First-principles data

formula, space group, method, result, expt.
diindium pentatelluride(I), -, r2SCAN+rVV10, E_form -0.3 eV per atom, In2Te5 (phase not stated): formation enthalpy = -175.3 kJ/mol (298.15 K)
PuAsOSe2, Pccm, r²SCAN, μ_0M_s 0.51 T; spin polarisation at the Fermi level 82 %, -
Ba8RhAs3Cl4, R-3m, r2SCAN with spin–orbit coupling, r2SCAN band gap with spin-orbit coupling 1.60 eV, -
TiPt3Sb5, P21, r2SCAN+rVV10, crystallographic density D_x 10.31 g/cm3; energy above the convex hull of competing phases 136 meV/atom; E_coh 4.65 eV per atom; total density of states (TDOS) at E_F 0.05 per eV per atom, -